Simulation summary

Calculations on AlBNP (P3m1, no. 156) with r²SCAN+rVV10 yield a unit-cell volume (4 atoms) of 52.67 Å³ and a volume per atom of 13.17 Å³. With DFT-LDA, we obtain for δ′-NbN (P63/mmc) a unit-cell volume (Z = 2) of 41.10 Å³ and a volume per atom of 10.28 Å³. With MACE-MPA-0 (machine-learned potential), we obtain for CsNaCuP (P2_1/m, no. 11) a unit-cell volume of 229.8 Å³, a number of formula units Z of 2 and a volume per atom of 28.73 Å³. Calculations on Zn2Hf2SO5 (P1, no. 1) with GGA-PBEsol yield a unit-cell volume of 127.8 Å³ and a number of atoms in the cell of 10. Calculations on TlOCN (Ima2, no. 46) with r²SCAN yield a unit-cell volume (Z = 4) of 283.7 Å³. Calculations on W8Mo (I4/mmm, no. 139) with r²SCAN yield a unit-cell volume of 286.0 Å³ and a number of formula units Z of 2. Calculations on Pd2CuAl3 (P-3m1, no. 164) with PET-OMat-S (machine-learned potential) yield a unit-cell volume (Z = 1) of 84.84 Å³ and a volume per atom of 14.14 Å³. Calculations on CSi2 (P3m1, no. 156) with PET-MAD-S 1.6 (machine-learned potential) yield a unit-cell volume (12 atoms) of 152.9 Å³. Calculations on Zr6Si2P (P-62m, no. 189) with r²SCAN+D3(BJ) yield a unit-cell volume of 171.8 Å³ and a number of atoms in the cell of 9. Calculations on BaCu2Si (R-3m, no. 166) with HSE yield a unit-cell volume (hexagonal axes, 12 atoms) of 260.1 Å³. Calculations on RuCo5Al6 (Cmmm) with SevenNet-0 (machine-learned potential) yield a unit-cell volume (Z = 2) of 288.2 Å³ and a volume per atom of 12.01 Å³. With r²SCAN, we obtain for SnGeTe2 (P4/mmm) a unit-cell volume of 118.1 Å³, a number of formula units Z of 1 and a volume per atom of 29.52 Å³. With r²SCAN, we obtain for NbRhCu4 (F-43m) a unit-cell volume of 304.4 Å³ and a number of atoms in the cell of 24. With r²SCAN, we obtain for CaNiGeH (P4/nmm, no. 129) a unit-cell volume of 122.4 Å³ and a number of formula units Z of 2. With PBE+D3(BJ), we obtain for GaSb3Se2Te4 (Cm, no. 8) (remark: doubtful: the cells may differ in a second way, such as a distortion that only some of them made, so their differences needn't come from the stated change) a unit-cell volume of 561.0 Å³, a number of atoms in the cell of 20 and a volume per atom of 28.05 Å³. With AM05, we obtain for Cd2SiGeP2Bi2 (C2, no. 5) a unit-cell volume of 433.8 Å³, a number of formula units Z of 2 and a volume per atom of 27.11 Å³.